DFT results

## In6LaPd4 in #121
r²SCAN results
avg. Bader vol. (La): 23.9 Å3
avg. Bader vol. (Pd): 21.1 Å3
avg. Bader vol. (In): 22.8 Å3